At the the study of adsorption in BEEF-vdW (on RPBE's structures) level, the (10-10) surface of δ-MoN (P63mc) shows a spread of the adsorption energy of O over BEEF-vdW's ensemble of 0.36 eV, a spread of the adsorption energy of N over BEEF-vdW's ensemble of 0.38 eV and a spread of the adsorption energy of N less that of O over BEEF-vdW's ensemble of 0.09 eV.

According to r2SCAN, SrZnGa2 (Pnma) has a nearest neighbours (Ga–Ga) of 2.45 Å, a nearest neighbours (Zn–Ga) of 2.57 Å and a nearest neighbours (Sr–Ga) of 3.25 Å.

According to r2SCAN, Au8InAl2 (C2/m, No. 12) has a mean interband ε2 from 800 to 2500 nm of 50.

According to AM05, MnFeB2 (Amm2, No. 38) ((001) in-plane biaxial strain of +1.5%) has a volume of 8.1 Å³ per atom.